When K₂AlF₅·H₂O (Cmcm, no. 63) is calculated with r2SCAN, the electron effective mass m* is 0.56 m_0.
We ran N12-SX on Co substituting for Si (site 3 of 4) in SiGe (R3) (1 in 24) and found that its total magnetization of the cell is 1 μB and its highest spin moment of any atom is 1.377 μB.
When La2Ge3Si (Imm2) is calculated with r2SCAN, the shear modulus of elasticity is 18.8 GPa, the elastic modulus is 51.9 GPa, the negative ratio of transverse to axial strain is 0.38, the mass density is 6.15 g/cc, the hydrostatic bulk modulus is 70.9 GPa and the universal elastic anisotropy index is 1.4.
We ran HSE06 on Fe₂CuCl₈ (C2/m, no. 12) and found that its calculated energy gap is 2.39 eV.